Simulation summary

| crystal | space group | theory | remark | result |
|---|---|---|---|---|
| CuMg2Se3 | P63/mcm | r²SCAN | has imaginary modes | wavenumber of the most imaginary phonon mode -31 cm⁻¹; upper limit of the phonon spectrum 261 cm⁻¹ |
| Ca2ZnMoN4 | No. 31 | r²SCAN | has imaginary modes | wavenumber of the most imaginary phonon mode -23 cm⁻¹; upper limit of the phonon spectrum 900 cm⁻¹; highest zone-center longitudinal optical phonon frequency 900 cm⁻¹ |
| K3VO4 | No. 121 | r²SCAN | has imaginary modes | wavenumber of the most imaginary phonon mode -57 cm⁻¹; upper limit of the phonon spectrum 861 cm⁻¹; highest zone-center longitudinal optical phonon frequency 861 cm⁻¹ |
| BaZnF6 | No. 166 | r²SCAN | has imaginary modes | wavenumber of the most imaginary phonon mode -46 cm⁻¹ |
| rock-salt HgSe | No. 225 | r²SCAN | has imaginary modes | wavenumber of the most imaginary phonon mode -80 cm⁻¹; upper limit of the phonon spectrum 158 cm⁻¹ |
| BaWF6 | C2/m | r2SCAN+U | has imaginary modes | wavenumber of the most imaginary phonon mode -53 cm⁻¹; upper limit of the phonon spectrum 628 cm⁻¹ |
| weberite Na2NiFeF7 | - | r2SCAN+U | has imaginary modes | wavenumber of the most imaginary phonon mode -57 cm⁻¹; upper limit of the phonon spectrum 615 cm⁻¹; highest zone-center longitudinal optical phonon frequency 604 cm⁻¹ |
| LiH2PO2 | No. 12 | r2SCAN+rVV10 | has imaginary modes | wavenumber of the most imaginary phonon mode -85 cm⁻¹; upper limit of the phonon spectrum 2408 cm⁻¹ |